Computed values

Formula, Space group, Functional, Result
ThSrTe2, #166, r2SCAN+rVV10, unit-cell volume (hexagonal axes) 400.4 Å³; number of formula units Z 3
Sr3P2H4, #12, r2SCAN+rVV10, unit-cell volume (18 atoms) 349.0 Å³
HgAg2SiTe4, #121, OFR2, unit-cell volume (Z = 2) 491.6 Å³
Rh2Ca3Sb3, #63, DFT-r2SCAN, unit-cell volume (Z = 4) 762.9 Å³; volume per atom 23.84 Å³
WTaS4, #164, PBE+D3(BJ), unit-cell volume 217.3 Å³; number of formula units Z 2
AgAuMgSr, #160, MS-PBEl, "unit-cell volume (hexagonal axes, 12 atoms) 312.1 Å³; volume per atom 26.00 Å³"
InGaTe5, I-4, PET-OMAD-S (machine-learned potential), unit-cell volume (Z = 2) 442.2 Å³
Sn2AuCs, #63, DFT-r2SCAN, unit-cell volume (16 atoms) 533.4 Å³
MnCu2AgSe4, #39, DFT-r2SCAN, unit-cell volume 714.6 Å³; number of formula units Z 4
BiSb3S6, #8, r2SCAN+D3(BJ), unit-cell volume (20 atoms) 511.0 Å³
Li7O2N, R3m, DFT-HSE06, "unit-cell volume (hexagonal axes, 30 atoms) 249.3 Å³"
NiPt4Si5, #156, SevenNet-l3i5 (machine-learned potential), unit-cell volume (10 atoms) 158.6 Å³